Computed values

| Formula | Space group | Functional | Cu 3d partial density of states at the Fermi level per eV per Cu atom | Pd 4d partial density of states at the Fermi level per eV per Pd atom | Se 4p partial density of states at the Fermi level per eV per Se atom |
|---|---|---|---|---|---|
| monoclinic CuPdSe | C2/m | r²SCAN | 0.18 | 0.59 | 0.61 |